{"formula": "orthorhombic Ba₅NiPd₃Zn", "sg": "Cmc2₁", "xc": "r2SCAN", "total magnetic moment [μB per formula unit]": 0.00}
{"formula": "monoclinic BiAl₃Te₆", "sg": "P2₁/c", "xc": "r2SCAN+rVV10", "total spin moment [μB/formula unit]": 0.00}
{"formula": "monoclinic FeTiTa₂O₈", "sg": "P2", "xc": "PBE", "magnetic moment per formula unit [μB]": 0.00}
{"formula": "tetragonal KNa₃Ga₄O₈", "sg": "P-4", "xc": "HSE06", "total magnetic moment per formula unit [μB]": 0.00}
{"formula": "triclinic InTaS₃I", "sg": "P-1", "xc": "r2SCAN+rVV10", "total magnetic moment per formula unit [μB]": 0.00}
{"formula": "monoclinic Cu₄CoO₅", "sg": "C2/c", "xc": "r2SCAN+U", "total spin moment [μB/formula unit]": 0.00}
{"formula": "tetragonal MnFe₂Ga", "sg": "I4/mmm", "xc": "PBEsol", "total spin moment per formula unit [μB]": 0.00}
{"formula": "MoMn2Al", "sg": "P4/mmm", "xc": "vdW-DF-C09", "net magnetic moment [μB per formula unit]": 0.51}
{"formula": "rhombohedral W₅Os₃B₂C₅", "sg": "R3m", "xc": "r2SCAN", "net moment [μB/formula unit]": 0.00}
{"formula": "orthorhombic LuY₂Ni₃Pb₃", "sg": "Amm2", "xc": "r2SCAN", "total magnetic moment per formula unit [μB]": 0.00}
{"formula": "orthorhombic Y₃Si₄", "sg": "Cmcm", "xc": "r2SCAN+rVV10", "magnetic moment [μB per formula unit]": 0.00}
{"formula": "trigonal CaPaWO₆", "sg": "P-31c", "xc": "r2SCAN", "total spin moment [μB/formula unit]": 1.00}
{"formula": "rhombohedral NaTi₃C₂O₂", "sg": "R-3m", "xc": "r2SCAN", "total magnetic moment [μB per formula unit]": 0.00}
{"formula": "orthorhombic CdV₃O₇", "sg": "Pnma", "xc": "r2SCAN+U", "magnetic moment [μB/formula unit]": 3.00}
{"formula": "orthorhombic CuGeSiO₅", "sg": "Imm2", "xc": "r2SCAN+rVV10", "total magnetic moment [μB/formula unit]": 0.00}
{"formula": "B2 InTe", "xc": "r2SCAN+rVV10", "total magnetic moment per formula unit [μB]": 0.00}
{"formula": "zircon-type DyVO₄", "xc": "TASK", "remark": "other calculations of this phase find no net moment", "total spin moment per formula unit [μB]": 5.00}
{"formula": "delafossite CuAlO₂", "sg": "R-3m", "xc": "r2SCANh", "magnetic moment [μB/formula unit]": 0.00}
{"formula": "orthorhombic Ba₂ZnS₃", "sg": "Pnma", "xc": "r2SCAN", "net magnetic moment [μB per formula unit]": 0.00}
{"formula": "monoclinic IrH₂F₆", "sg": "P2₁/c", "xc": "r2SCAN+rVV10", "total spin moment [μB/formula unit]": 0.00}
{"formula": "orthorhombic CsGdHgSe₃", "sg": "Cmcm", "xc": "r2SCANh", "remark": "in its own antiferromagnetic order", "magnetic moment [μB/formula unit]": 0.00}
{"formula": "Ba6Fe3Ge5Te5", "sg": "R-3m", "xc": "r2SCAN", "remark": "the magnetic order is undecided", "magnetic moment per formula unit [μB]": 7.39}
{"formula": "tetragonal BaTi₃O₆", "sg": "P4/mmm", "xc": "PBE", "remark": "another spin order may be lower", "magnetic moment [μB per formula unit]": 1.73}
{"formula": "rhombohedral Li₁₁Bi₂I₅", "sg": "R3m", "xc": "r2SCAN", "total magnetic moment [μB/formula unit]": 0.00}